crystal  symmetry  method  remark  result
CuC2N2O2  P-1  HSE06+D3(BJ)  not the ground state  conventional cell volume (7 atoms) 90.55 Å³; volume per atom 12.94 Å³
IrCo3  Imm2  MACE-MPA-0 (machine-learned potential)  -  volume of the unit cell 95.75 Å³; number of formula units Z 2; volume per atom 11.97 Å³
BeZnTeS  Cm  PET-OMat-S (machine-learned potential)  -  volume of the unit cell (Z = 4) 342.2 Å³
Cu5Pd  P4/mmm  r2SCAN  -  unit-cell volume (6 atoms) 72.42 Å³